r2SCAN meta-GGA run on HfTi7N8 [Fm-3m], dilute Ba solute (remark: it replaces Ti; with a chemical potential of -2.13 eV for the replaced atom) finished: heat of solution from its element = 5.87 eV